Simulation summary

Crystal, Symmetry, Case, Theory, Remark, Result
CuCd2GaS4, Cm, electrons as charge carriers, r2SCAN + SOC, "The undoped crystal's own electrons and holes change the coefficient by 10 μV/K or more up to 10¹⁸ per cm³ at 600 K and up to 10¹⁹ at 900 K, and the second set's often at heavier doping and lower temperature too. Those values hang on the gap, and on giving electrons and holes the same relaxation time. r2SCAN usually makes a gap too narrow. HSE06 gives these bands a gap of 1.13 eV", thermopower S with 1e+18 carriers/cm³ at 600 K -184 uV/K; thermopower S with 1e+19 carriers/cm³ at 600 K -165 uV/K; thermopower S with 1e+20 carriers/cm³ at 600 K -66 uV/K
C12H21NO, P-1, -, r2SCAN+rVV10, -, electric field gradient Vzz at O -16.3 ×10²¹ V/m²; ηQ(O) 0.95; O quadrupolar coupling constant CQ (absolute value) 10.1 MHz; O NQR frequency ν_NQR (highest line) 2.70 MHz; electric field gradient Vzz at N -7.25 ×10²¹ V/m²; ηQ(N) 0.04
K2HgPdBr6, P21/c, -, r2SCAN+rVV10, -, formation energy per atom -1.07 eV atom⁻¹
MgCdHg2Se4, R3m, R3m order with 30% unlike pairs, DFT (PBEsol), -, "E − E(R3m order, 20% unlike pairs) 0.461 meV atom⁻¹"